Calculations on tetragonal SbScTb [P4/nmm, #129] with r2SCAN+rVV10 yield a hull distance of 0.0 meV per atom, a DOS(EF) of 0.65 per eV per atom, a band value of the electronic specific heat coefficient of 4.56 mJ/(mol K²), a crystal density of 7.09 g/cm^3 and a net non-4f magnetic moment of 0.31 μB per formula unit.
Calculations on trigonal CaO6PtTe [P312, #149] with DFT (r2SCAN) yield a vibrational entropy at 50 K of 9.9 J/(mol K), a vibrational entropy at 100 K of 36.9 J/(mol K), a vibrational entropy at 200 K of 100.8 J/(mol K), a vibrational entropy at 298 K of 158.4 J/(mol K), a vibrational entropy at 600 K of 288.9 J/(mol K) and a vibrational entropy at 1000 K of 397.8 J/(mol K).
With r2SCAN+rVV10, we obtain for orthorhombic AgScSe4Sn [Imma, #74] a molar heat capacity at constant volume at 50 K of 67.9 J/(mol K), a molar heat capacity at constant volume at 100 K of 124.6 J/(mol K), a molar heat capacity at constant volume at 200 K of 158.9 J/(mol K), a molar heat capacity at constant volume at 298 K of 167.3 J/(mol K), a molar heat capacity at constant volume at 600 K of 172.9 J/(mol K) and a molar heat capacity at constant volume at 1000 K of 173.6 J/(mol K).
With DFT (r2SCAN), we obtain for LaMg2Ga4 [Immm] a hull distance of 11 meV per atom, a cohesion energy of 3.12 eV/atom, a DOS(EF) of 0.39 per eV per atom, a band value of the electronic specific heat coefficient of 6.37 mJ/(mol K²) and a crystal density of 5.06 g/cm^3.
Calculations on tetragonal SnV [I4/mmm, #139] with PBEsol+DMFT yield a Sommerfeld coefficient of 5.574 mJ/(mol K²).
With DFT (r2SCAN), we obtain for Cr3Mn5 [Cmmm] a hull distance of 17 meV per atom, a cohesion energy of 3.31 eV/atom, a DOS(EF) of 0.52 per eV per atom, a band value of the electronic specific heat coefficient of 9.76 mJ/(mol K²) and a crystal density of 6.21 g/cm^3.
With DFT (r2SCAN), we obtain for hexagonal AlTe2Zr6 [P-62m, #189] a molar heat capacity at constant volume at 50 K of 73.8 J/(mol K), a molar heat capacity at constant volume at 100 K of 151.2 J/(mol K), a molar heat capacity at constant volume at 200 K of 198.9 J/(mol K), a molar heat capacity at constant volume at 298 K of 211.5 J/(mol K), a molar heat capacity at constant volume at 600 K of 221.4 J/(mol K) and a molar heat capacity at constant volume at 1000 K of 223.2 J/(mol K).
With DFT (r2SCAN), we obtain for monoclinic FeIr6Ru2 [C2/m, #12] a hull distance of 51 meV per atom, a cohesion energy of 6.69 eV/atom, a DOS(EF) of 0.89 per eV per atom, a band value of the electronic specific heat coefficient of 18.81 mJ/(mol K²), a crystal density of 18.78 g/cm^3 and a DFT+SOC formation energy of -0.034 eV/atom.
With PBEsol+DMFT, we obtain for HfCo4As2 [P42/mnm] a Sommerfeld coefficient of 37.163 mJ/(mol K²).
Calculations on Hf2SbTe2 [R-3m] with r2SCAN+rVV10 yield a hull distance of 68 meV per atom, a cohesion energy of 5.02 eV/atom, a DOS(EF) of 0.34 per eV per atom, a band value of the electronic specific heat coefficient of 3.95 mJ/(mol K²), a crystal density of 8.67 g/cm^3 and a DFT+SOC formation energy of -0.778 eV/atom.
Calculations on monoclinic barium selenite (BaSeO3) [P21/m, #11] with DFT (r2SCAN) yield a molar heat capacity at constant volume at 50 K of 32.0 J/(mol K), a molar heat capacity at constant volume at 100 K of 60.0 J/(mol K), a molar heat capacity at constant volume at 200 K of 86.0 J/(mol K), a molar heat capacity at constant volume at 298 K of 100.0 J/(mol K), a molar heat capacity at constant volume at 600 K of 116.5 J/(mol K) and a molar heat capacity at constant volume at 1000 K of 121.5 J/(mol K).
Calculations on Ba9Bi3N2 [P-3m1] with r2SCAN+rVV10 yield a hull distance of 57 meV per atom, a cohesion energy of 3.60 eV/atom, a DOS(EF) of 0.52 per eV per atom, a band value of the electronic specific heat coefficient of 17.1 mJ/(mol K²), a crystal density of 6.27 g/cm^3 and a DFT+SOC formation energy of -0.925 eV/atom.